DFT results

| Compound | Symmetry | Method | Result | expt. |
|---|---|---|---|---|
| K3Tl5Br8 | R-3m | r²SCAN shifted to the HSE06 gap+SOC | static refractive index n(0) 2.00; optical dielectric constant 4.01; n at 589 nm 2.10; static electronic birefringence 0.007; birefringence at 589 nm 0.009; photon energy hν at the 1 per micron onset of direct absorption 2.81 eV | - |
| KCdScCl6 | P-31c, No. 163 | r²SCAN+rVV10 shifted to the HSE06 gap | static refractive index n(0) 1.72; optical dielectric constant 2.95; n at 589 nm 1.75; static electronic birefringence 0.023; birefringence at 589 nm 0.026; constringence 34 | - |
| GdScO2 | R-3m, No. 166 | r²SCAN shifted to the HSE06 gap | static refractive index n(0) 3.41; optical dielectric constant 11.6; n at 589 nm 2.04; static electronic birefringence 1.083; birefringence at 589 nm 0.895; photon energy hν at the 1 per micron onset of direct absorption 0.84 eV | - |
| NaSrYH6 | P3 | r²SCAN shifted to the HSE06 gap | static refractive index n(0) 1.93; optical dielectric constant 3.73; n at 589 nm 2.00; static electronic birefringence 0.020; birefringence at 589 nm 0.018; constringence 20 | - |
| SrHg2Cl6 | C2/m | r²SCAN+rVV10 shifted to the HSE06 gap | static refractive index n(0) 1.86; optical dielectric constant 3.45; n at 589 nm 1.91; static electronic birefringence 0.162; birefringence at 589 nm 0.191; constringence 20 | - |
| BaSr2Mn2Si4O14 | C2 | r²SCAN+U shifted to the HSE06 gap | static refractive index n(0) 1.76; optical dielectric constant 3.09; n at 589 nm 1.78; static electronic birefringence 0.066; birefringence at 589 nm 0.078; constringence 38 | refractive index = 1.792 (taikanite, at 589 nm, middle principal value) |
| CaMn(SO4)2 | P-3m1, No. 164 | r²SCAN+U shifted to the HSE06 gap | static refractive index n(0) 1.62; optical dielectric constant 2.64; n at 589 nm 1.64; static electronic birefringence 0.020; birefringence at 589 nm 0.021; constringence 70 | - |
| TlBa2PaO6 | C2/m | r²SCAN shifted to the HSE06 gap | static refractive index n(0) 2.07; optical dielectric constant 4.29; n at 589 nm 2.13; static electronic birefringence 0.025; birefringence at 589 nm 0.027; constringence 27 | - |
| Cs2NaYAt6 | Fm-3m | r²SCAN shifted to the HSE06 gap+SOC | static refractive index n(0) 2.05; optical dielectric constant 4.22; n at 589 nm 2.19; constringence 9.0; photon energy hν at the 1 per micron onset of direct absorption 3.05 eV; calculated absorption onset energy minus bandgap 0.02 eV | - |
| HgRuBr6 | C2/m, No. 12 | r²SCAN+rVV10 shifted to the HSE06 gap | static refractive index n(0) 2.60; optical dielectric constant 6.75; n at 589 nm 2.49; static electronic birefringence 0.331; birefringence at 589 nm 0.332; photon energy hν at the 1 per micron onset of direct absorption 1.62 eV | - |
| Fr2NaPuI6 | Fm-3m, No. 225 | r²SCAN+rVV10 shifted to the HSE06 gap | static refractive index n(0) 1.82; optical dielectric constant 3.32; n at 589 nm 1.86; constringence 28; photon energy hν at the 1 per micron onset of direct absorption 3.37 eV; calculated absorption onset energy minus bandgap 0.37 eV | - |
| FrCdCl3 | Pm-3m | r²SCAN+rVV10 shifted to the HSE06 gap | static refractive index n(0) 1.82; optical dielectric constant 3.33; n at 589 nm 1.86; constringence 31; photon energy hν at the 1 per micron onset of direct absorption 3.69 eV; calculated absorption onset energy minus bandgap 0.54 eV | - |